rhombohedral AuIrSe₂ (R3̄m, no. 166) was studied in HSE06, where its volume of the unit cell (hexagonal axes) equals 267.0 Å³ and its number of formula units Z equals 3.

Within LDA, trigonal Hf₂ZrNb₃N₆ (P3m1, no. 156) is found to have a cell volume V of 129.6 Å³ and a number of atoms in the cell of 12.

Within LDA, trigonal GeSSe (P3̄m1, no. 164) is found to have a volume of the conventional unit cell (Z = 2) of 120.6 Å³.

monoclinic ZrPtS₄ (C2/m, no. 12) was studied in BEEF-vdW (remark: doubtful: it relaxed to a cell whose proportions differ from the given one's by over 8%), where its unit cell volume (Z = 2) equals 275.7 Å³.

Within PBEsol, tetragonal Rh₂Pt₂Ni₃Al₇ (P4/mmm, no. 123) is found to have a cell volume of 180.4 Å³ and a number of formula units Z of 1.

Within vdW-DF3-opt2, tetragonal TaVPd₂Al₂ (P4̄m2, no. 115) is found to have a unit-cell volume of 104.2 Å³ and a number of atoms in the cell of 6.

Within r2SCAN, cubic Pd₃Tl (Pm3̄m, no. 221) is found to have a volume of the conventional unit cell (Z = 1) of 66.24 Å³ and a volume per atom of 16.56 Å³.

Within PET-MAD-S 1.6 (machine-learned potential), tetragonal GeSc₂Se₂Te₂ (I4̄m2, no. 119) is found to have a unit cell volume of 374.7 Å³ and a number of formula units Z of 2.

Within r2SCAN+SOC, tetragonal K₂NaLuF₆ (I4/m, no. 87) is found to have a cell volume of 318.0 Å³ and a number of formula units Z of 2.

Within r2SCAN+rVV10, tetragonal CaBiO₂Br (I4mm, no. 107) is found to have a volume of the unit cell of 192.7 Å³ and a number of atoms in the cell of 10.

Within HSEsol, orthorhombic Al₃B₂As₅ (Imm2, no. 44) is found to have a unit cell volume (20 atoms) of 370.8 Å³.

Within r2SCAN, hexagonal SrZn₂ (P6/mmm, no. 191) is found to have a conventional cell volume of 74.97 Å³ and a number of atoms in the cell of 3.

Within revTPSS, CrSi (Pm-3m) is found to have a cell volume (Z = 1) of 23.62 Å³.

tetragonal MgCd₂HgTe₄ (P4̄2m, no. 111) was studied in SG4, where its cell volume V equals 272.4 Å³, its number of atoms in the cell equals 8 and its volume per atom equals 34.05 Å³.

Within r2SCAN+rVV10, tetragonal La₃Pd₇Au₂ (P4/mmm, no. 123) is found to have a unit cell volume of 225.6 Å³ and a number of atoms in the cell of 12.

Within PBEsol, tetragonal Cs₂TiI₂Br₄ (I4/mmm, no. 139) is found to have a volume of the conventional unit cell of 646.9 Å³ and a number of atoms in the cell of 18.

orthorhombic PbSe (Cmcm, no. 63) was studied in rev-vdW-DF2, where its volume of the unit cell equals 229.4 Å³ and its number of formula units Z equals 4.

Within r2SCAN, orthorhombic Ca₃Pt₄Si₄ (Immm, no. 71) is found to have a cell volume (22 atoms) of 427.0 Å³.

tetragonal Sc₅Te (P4/mmm, no. 123) was studied in PET-OMat-S (machine-learned potential), where its unit cell volume equals 144.7 Å³, its number of formula units Z equals 1 and its volume per atom equals 24.11 Å³.

tetragonal ordered Sn₀.₅Ge₀.₅ (I4̄m2, no. 119) was studied in MACE-MPA-0 (machine-learned potential), where its unit cell volume (12 atoms) equals 349.9 Å³ and its volume per atom equals 29.16 Å³.

Within r2SCAN, pre-perovskite PbTiO₃ is found to have a unit cell volume of 589.2 Å³, a number of atoms in the cell of 40 and a volume per atom of 14.73 Å³.

RbCaPuBr6 (P-31c) was studied in r2SCAN+U, where its volume of the conventional unit cell equals 724.0 Å³, its number of formula units Z equals 2 and its volume per atom equals 40.22 Å³.

Within r2SCAN, monoclinic WSbS₅ (C2/c, no. 15) is found to have a unit-cell volume (28 atoms) of 650.9 Å³.

triclinic Y₇Cu₁₆TiO₃₂ (P1, no. 1) was studied in r2SCAN+U, where its unit cell volume (56 atoms) equals 598.1 Å³.

Within r2SCAN, cubic ScAuZn₂ (Fm3̄m, no. 225) is found to have a unit cell volume of 256.8 Å³ and a number of formula units Z of 4.

tetragonal MgZnGe (P4/nmm, no. 129) was studied in r2SCAN, where its unit cell volume (6 atoms) equals 107.6 Å³ and its volume per atom equals 17.94 Å³.

B20 FeSi was studied in MACE-MPA-0 (machine-learned potential), where its conventional cell volume (8 atoms) equals 85.95 Å³.

Within r2SCAN+U, triclinic FeThI₅Br (P1, no. 1) is found to have a conventional cell volume of 339.8 Å³, a number of formula units Z of 1 and a volume per atom of 42.47 Å³.

B1 AlSb was studied in r2SCAN, where its volume of the unit cell (8 atoms) equals 188.0 Å³.

Within r2SCAN+U, triclinic VP₂O₇ (P1, no. 1) is found to have a conventional cell volume of 106.9 Å³ and a number of atoms in the cell of 10.

orthorhombic BaSr₂O₃ (Immm, no. 71) was studied in HSE06, where its volume of the unit cell equals 221.5 Å³, its number of formula units Z equals 2 and its volume per atom equals 18.46 Å³.

Within r2SCAN+rVV10, orthorhombic C₂I (Pmma, no. 51) is found to have a conventional cell volume of 231.4 Å³ and a number of atoms in the cell of 12.